Computed values

1. Rb3LaSb2O8 (space group #164): r2SCAN electrons per atom (filled shells, Sb 5s) 0.7, band centre from the valence band top (filled shells, Sb 5s) -6.44 eV, electrons per atom (filled shells, Sb 5p) 1.2, band centre from the valence band top (filled shells, Sb 5p) -3.09 eV, electrons per atom (filled shells, O 2p) 5.0, band centre from the valence band top (filled shells, O 2p) -1.37 eV
2. CaFeRuB2 (space group #119): r2SCAN electrons per atom (filled shells, Fe 3d) 6.8, band centre from the Fermi level (filled shells, Fe 3d) -2.56 eV, electrons per atom (filled shells, Ru 4d) 7.3, band centre from the Fermi level (filled shells, Ru 4d) -3.37 eV, electrons per atom (filled shells, B 2p) 2.6, band centre from the Fermi level (filled shells, B 2p) -3.28 eV
3. Sc2ZrRh3Ge3 (space group #38): r2SCAN electrons per atom (filled shells, Ge 4s) 1.3, band centre from the Fermi level (filled shells, Ge 4s) -9.47 eV, electrons per atom (filled shells, Ge 4p) 3.1, band centre from the Fermi level (filled shells, Ge 4p) -3.40 eV
4. KGe5Br11 (space group #12): r2SCAN+rVV10 electrons per atom (filled shells, K 3p) 6.0, band centre from the valence band top (filled shells, K 3p) -13.25 eV, electrons per atom (filled shells, Ge 4s) 2.0, band centre from the valence band top (filled shells, Ge 4s) -6.33 eV, electrons per atom (filled shells, Ge 4p) 1.6, electrons per atom (filled shells, Br 4p) 5.3
5. C16H14O4S2 (space group #2): r2SCAN+rVV10 electrons per atom (filled shells, S 3p) 3.8, band centre from the valence band top (filled shells, S 3p) -3.09 eV
6. RhBi4 (space group #125): r2SCAN+rVV10 electrons per atom (filled shells, Rh 4d) 8.4, band centre from the Fermi level (filled shells, Rh 4d) -2.54 eV, electrons per atom (filled shells, Bi 6s) 1.9, band centre from the Fermi level (filled shells, Bi 6s) -11.02 eV, electrons per atom (filled shells, Bi 6p) 3.0, band centre from the Fermi level (filled shells, Bi 6p) -3.17 eV
7. Y3In3HfTe8 (space group #166): r2SCAN+rVV10 electrons per atom (filled shells, Y 4d) 1.9, electrons per atom (filled shells, In 5s) 1.8, band centre from the Fermi level (filled shells, In 5s) -4.11 eV, electrons per atom (filled shells, In 5p) 1.1, electrons per atom (filled shells, Hf 5d) 2.7, electrons per atom (filled shells, Te 5s) 1.7
8. BaRh4Sb2O12 (space group I4/m): r2SCAN electrons per atom (filled shells, Sb 5p) 1.0, band centre from the valence band top (filled shells, Sb 5p) -6.52 eV, electrons per atom (filled shells, O 2p) 5.0, band centre from the valence band top (filled shells, O 2p) -4.63 eV
9. VRuAu (space group #129): r2SCAN electrons per atom (filled shells, V 3d) 3.9, band centre from the Fermi level (filled shells, V 3d) -2.51 eV, electrons per atom (filled shells, Ru 4d) 7.3, band centre from the Fermi level (filled shells, Ru 4d) -2.89 eV, electrons per atom (filled shells, Au 5d) 9.7, band centre from the Fermi level (filled shells, Au 5d) -4.31 eV
10. NiRuSb6 (space group #12): r2SCAN electrons per atom (filled shells, Ni 3d) 8.9, band centre from the Fermi level (filled shells, Ni 3d) -2.46 eV, electrons per atom (filled shells, Ru 4d) 7.6, band centre from the Fermi level (filled shells, Ru 4d) -2.15 eV, electrons per atom (filled shells, Sb 5s) 1.7, band centre from the Fermi level (filled shells, Sb 5s) -9.28 eV
11. PaMnFeP2 (space group I-4m2): r2SCAN electrons per atom (filled shells, Pa 6d) 3.2, electrons per atom (filled shells, Pa 5f) 1.8, band centre from the Fermi level (filled shells, Pa 5f) -1.35 eV, electrons per atom (filled shells, Mn 3d) 6.1, band centre from the Fermi level (filled shells, Mn 3d) -2.06 eV, electrons per atom (filled shells, Fe 3d) 7.0
12. Pd4CuInP (space group #123): r2SCAN electrons per atom (filled shells, Pd 4d) 9.2, band centre from the Fermi level (filled shells, Pd 4d) -3.64 eV, electrons per atom (filled shells, Cu 3d) 9.8, band centre from the Fermi level (filled shells, Cu 3d) -3.05 eV, electrons per atom (filled shells, In 5s) 1.2, band centre from the Fermi level (filled shells, In 5s) -6.53 eV
13. SrHfAs2 (space group #160): r2SCAN+rVV10 electrons per atom (filled shells, Hf 5d) 2.7, electrons per atom (filled shells, As 4s) 1.6, band centre from the Fermi level (filled shells, As 4s) -10.60 eV, electrons per atom (filled shells, As 4p) 4.2, band centre from the Fermi level (filled shells, As 4p) -2.55 eV
14. La3Pd9PtB2 (space group #164): r2SCAN electrons per atom (filled shells, Pt 5d) 9.1, band centre from the Fermi level (filled shells, Pt 5d) -2.90 eV, electrons per atom (filled shells, B 2p) 2.4, band centre from the Fermi level (filled shells, B 2p) -4.57 eV
15. La4ZnIn2 (space group R-3m): r2SCAN electrons per atom (filled shells, La 5d) 2.2, band centre from the Fermi level (filled shells, La 5d) -1.37 eV, electrons per atom (filled shells, La 4f) 0.1, band centre from the Fermi level (filled shells, La 4f) -0.83 eV, electrons per atom (filled shells, Zn 3d) 10, band centre from the Fermi level (filled shells, Zn 3d) -7.24 eV
16. LaPd2AsP (space group #129): r2SCAN electrons per atom (filled shells, As 4s) 1.6, band centre from the Fermi level (filled shells, As 4s) -11.36 eV, electrons per atom (filled shells, As 4p) 3.4, band centre from the Fermi level (filled shells, As 4p) -4.05 eV, electrons per atom (filled shells, P 3p) 3.7, band centre from the Fermi level (filled shells, P 3p) -3.89 eV